First-principles data

When CoNi7Pt4 (P-1) is calculated with r²SCAN, the distance to the convex hull is 22 meV per atom, the atomization energy per atom is 5.09 eV per atom, the density of states at the Fermi level is 0.90 per eV per atom, the unrenormalized Sommerfeld coefficient γ0 is 25.3 mJ/(mol K²), the mass per unit volume is 14.01 g/cm^3 and the formation energy with SOC is -0.083 eV per atom. When PtGaAl (F-43m) is calculated with r²SCAN, the distance to the convex hull is 8 meV per atom, the atomization energy per atom is 4.84 eV per atom, the density of states at the Fermi level is 0.36 per eV per atom, the unrenormalized Sommerfeld coefficient γ0 is 2.58 mJ/(mol K²), the mass per unit volume is 9.37 g/cm^3 and the formation energy with SOC is -0.796 eV per atom. We ran r²SCAN on BaCa4Si3 (No. 123) and found that its distance to the convex hull is 87 meV per atom, its atomization energy per atom is 3.52 eV per atom, its density of states at the Fermi level is 0.47 per eV per atom, its unrenormalized Sommerfeld coefficient γ0 is 8.80 mJ/(mol K²) and its mass per unit volume is 2.63 g/cm^3. We ran r²SCAN on Au8In2Ge (No. 71) and found that its distance to the convex hull is 59 meV per atom, its atomization energy per atom is 3.32 eV per atom, its density of states at the Fermi level is 0.33 per eV per atom, its unrenormalized Sommerfeld coefficient γ0 is 8.5 mJ/(mol K²), its mass per unit volume is 14.86 g/cm^3 and its formation energy with SOC is -0.045 eV per atom. We ran r²SCAN on Co3RuS8 (No. 148) and found that its distance to the convex hull is 12 meV per atom, its atomization energy per atom is 4.19 eV per atom, its density of states at the Fermi level is 0.31 per eV per atom, its unrenormalized Sommerfeld coefficient γ0 is 8.8 mJ/(mol K²) and its mass per unit volume is 5.16 g/cm^3. We ran r²SCAN on Mg2CoSi2 (No. 12) and found that its distance to the convex hull is 75 meV per atom, its atomization energy per atom is 3.74 eV per atom, its density of states at the Fermi level is 0.31 per eV per atom, its unrenormalized Sommerfeld coefficient γ0 is 3.70 mJ/(mol K²) and its mass per unit volume is 3.50 g/cm^3. We ran r²SCAN on Sr4Pd5PtP6 (No. 71) and found that its distance to the convex hull is 24 meV per atom, its atomization energy per atom is 4.37 eV per atom, its density of states at the Fermi level is 0.31 per eV per atom, its unrenormalized Sommerfeld coefficient γ0 is 11.7 mJ/(mol K²), its mass per unit volume is 6.88 g/cm^3 and its formation energy with SOC is -1.006 eV per atom. We ran r²SCAN+rVV10 on La4IrAsTe2 (No. 10) and found that its distance to the convex hull is 34 meV per atom, its atomization energy per atom is 5.65 eV per atom, its density of states at the Fermi level is 0.57 per eV per atom, its unrenormalized Sommerfeld coefficient γ0 is 10.80 mJ/(mol K²), its mass per unit volume is 7.17 g/cm^3 and its formation energy with SOC is -1.566 eV per atom. We ran r²SCAN on TaVCo (Amm2) and found that its distance to the convex hull is 17 meV per atom, its atomization energy per atom is 5.96 eV per atom, its density of states at the Fermi level is 0.86 per eV per atom, its unrenormalized Sommerfeld coefficient γ0 is 6.09 mJ/(mol K²), its mass per unit volume is 11.75 g/cm^3 and its formation energy with SOC is -0.179 eV per atom. We ran r²SCAN on Sc3Zr3FeTe2 (No. 189) and found that its distance to the convex hull is 35 meV per atom, its atomization energy per atom is 4.87 eV per atom, its density of states at the Fermi level is 1.03 per eV per atom, its unrenormalized Sommerfeld coefficient γ0 is 21.87 mJ/(mol K²), its mass per unit volume is 6.09 g/cm^3 and its formation energy with SOC is -0.603 eV per atom. When Fe3Ni2Ir (No. 65) is calculated with r²SCAN, the distance to the convex hull is 73 meV per atom, the atomization energy per atom is 5.15 eV per atom, the density of states at the Fermi level is 0.75 per eV per atom, the unrenormalized Sommerfeld coefficient γ0 is 10.62 mJ/(mol K²), the mass per unit volume is 11.1 g/cm^3 and the formation energy with SOC is -0.081 eV per atom. When NiPd4Ag2 (No. 65) is calculated with r²SCAN, the distance to the convex hull is 44 meV per atom, the atomization energy per atom is 3.84 eV per atom, the density of states at the Fermi level is 0.55 per eV per atom, the unrenormalized Sommerfeld coefficient γ0 is 9.03 mJ/(mol K²) and the mass per unit volume is 10.91 g/cm^3. We ran r²SCAN on YSc4Mg (No. 123) and found that its distance to the convex hull is 76 meV per atom, its atomization energy per atom is 3.62 eV per atom, its density of states at the Fermi level is 0.91 per eV per atom, its unrenormalized Sommerfeld coefficient γ0 is 12.90 mJ/(mol K²) and its mass per unit volume is 3.13 g/cm^3. We ran r²SCAN on ScInSn (No. 63) and found that its distance to the convex hull is 11 meV per atom, its atomization energy per atom is 3.71 eV per atom, its density of states at the Fermi level is 0.52 per eV per atom, its unrenormalized Sommerfeld coefficient γ0 is 3.69 mJ/(mol K²), its mass per unit volume is 6.65 g/cm^3 and its formation energy with SOC is -0.479 eV per atom. We ran r²SCAN on V6FeCo (Pm-3) and found that its distance to the convex hull is 4 meV per atom, its atomization energy per atom is 4.80 eV per atom, its density of states at the Fermi level is 0.66 per eV per atom, its unrenormalized Sommerfeld coefficient γ0 is 12.48 mJ/(mol K²) and its mass per unit volume is 7.05 g/cm^3. We ran r²SCAN on ScPt2Ga (Cmcm) and found that its distance to the convex hull is 13 meV per atom, its atomization energy per atom is 5.66 eV per atom, its density of states at the Fermi level is 0.47 per eV per atom, its unrenormalized Sommerfeld coefficient γ0 is 4.44 mJ/(mol K²), its mass per unit volume is 12.66 g/cm^3 and its formation energy with SOC is -1.070 eV per atom. We ran r²SCAN on Sc8CO4N3 (R-3m) and found that its distance to the convex hull is 1 meV per atom, its atomization energy per atom is 6.73 eV per atom, its density of states at the Fermi level is 0.24 per eV per atom, its unrenormalized Sommerfeld coefficient γ0 is 9.3 mJ/(mol K²) and its mass per unit volume is 4.37 g/cm^3. We ran r²SCAN+rVV10 on Eu2OI2 (No. 72) and found that its distance to the convex hull is 1 meV per atom, its atomization energy per atom is 4.49 eV per atom, its density of states at the Fermi level is 0.13 per eV per atom, its unrenormalized Sommerfeld coefficient γ0 is 1.50 mJ/(mol K²), its mass per unit volume is 6.42 g/cm^3 and its formation energy with SOC is -2.368 eV per atom. We ran r²SCAN on Nb5Ru (P4/mmm) and found that its distance to the convex hull is 23 meV per atom, its atomization energy per atom is 6.56 eV per atom, its density of states at the Fermi level is 0.75 per eV per atom, its unrenormalized Sommerfeld coefficient γ0 is 10.62 mJ/(mol K²) and its mass per unit volume is 9.10 g/cm^3. When LaNiPH2 (No. 194) is calculated with r²SCAN, the distance to the convex hull is 0.0 meV per atom, the atomization energy per atom is 4.21 eV per atom, the density of states at the Fermi level is 0.16 per eV per atom, the unrenormalized Sommerfeld coefficient γ0 is 1.90 mJ/(mol K²) and the mass per unit volume is 6.20 g/cm^3. We ran r²SCAN on Mo2Ir5Pt (No. 38) and found that its distance to the convex hull is 46 meV per atom, its atomization energy per atom is 6.88 eV per atom, its density of states at the Fermi level is 0.69 per eV per atom, its unrenormalized Sommerfeld coefficient γ0 is 12.96 mJ/(mol K²), its mass per unit volume is 19.28 g/cm^3 and its formation energy with SOC is -0.301 eV per atom. We ran r²SCAN on MnRh4ZnGa2 (No. 123) and found that its distance to the convex hull is 0.0 meV per atom, its atomization energy per atom is 4.70 eV per atom, its density of states at the Fermi level is 0.38 per eV per atom, its unrenormalized Sommerfeld coefficient γ0 is 7.20 mJ/(mol K²) and its mass per unit volume is 10.33 g/cm^3. We ran r²SCAN on YCuAl4Ge2 (No. 166) and found that its distance to the convex hull is 0.0 meV per atom, its atomization energy per atom is 4.19 eV per atom, its density of states at the Fermi level is 0.16 per eV per atom, its unrenormalized Sommerfeld coefficient γ0 is 2.96 mJ/(mol K²) and its mass per unit volume is 4.49 g/cm^3. We ran r²SCAN on Ca2AgSn5 (No. 121) and found that its distance to the convex hull is 87 meV per atom, its atomization energy per atom is 3.25 eV per atom, its density of states at the Fermi level is 0.45 per eV per atom, its unrenormalized Sommerfeld coefficient γ0 is 8.40 mJ/(mol K²), its mass per unit volume is 6.21 g/cm^3 and its formation energy with SOC is -0.330 eV per atom.